Calculated properties

crystal & symmetry & functional & result \\
\hline
ZrTiS$_{2}$Se$_{2}$ & P2/m, No. 10 & rev-vdW-DF2 & unit cell volume 132.0 Å³; number of formula units Z 1 \\
Rb2PtP2 & Cmcm & r²SCAN+rVV10 & unit cell volume (Z = 4) 564.4 Å³ \\
Au$_{2}$CdSiSe$_{4}$ & I-4, No. 82 & PBE+D3(BJ) & unit cell volume 403.7 Å³; number of atoms in the cell 16 \\
Cd$_{2}$Mg$_{5}$Te$_{7}$ & R3m, No. 160 & DFT (PBEsol) & unit cell volume (hexagonal axes, 42 atoms) 1411 Å³ \\
Y$_{2}$AlN$_{3}$ & Immm, No. 71 & PET-MAD-S 1.6 (machine-learned potential) & unit cell volume (12 atoms) 152.8 Å³ \\
Na2MnGe2Se6 & I4/mcm & revTPSS & unit cell volume 1153 Å³; number of formula units Z 4 \\
BaCaTi$_{2}$O$_{6}$ & P4/mmm, No. 123 & r2SCAN meta-GGA & unit cell volume 121.3 Å³; number of formula units Z 1 \\
HfZr3C4 & Pm-3m & SevenNet-0 (machine-learned potential) & unit cell volume 104.2 Å³; number of formula units Z 1 \\
InGa3Al4P8 & R3m & HSE06 hybrid DFT & unit cell volume (hexagonal axes, 48 atoms) 1012 Å³ \\
CdHg3Se3Te & Amm2 & HSE06 hybrid DFT & unit cell volume 493.0 Å³; number of formula units Z 2 \\
Co4GaSe8 & F-43m & r2SCAN meta-GGA & unit cell volume (52 atoms) 1015 Å³ \\
CaCN2 & R-3m & DFT (PBEsol) & unit cell volume (hexagonal axes) 171.1 Å³; number of atoms in the cell 12; volume per atom 14.26 Å³ \\